DFT results

formula; symmetry; functional; cell volume V [Å³]; number of formula units Z; volume per atom [Å³]
W3MoC2Si2; P3m1; GGA-PBEsol; 101.3; 1; 12.66